## Pa$_2$MgRb$_2$Se$_6$ in C2/m, monoclinic
r2SCAN+rVV10 results
cell volume: 718.5 Å³
number of atoms in the cell: 22

## AlCo$_3$Fe$_2$ in P$\bar{3}$m1, trigonal
MACE-MPA-0 (machine-learned potential) results
cell volume (Z = 2): 140.2 Å³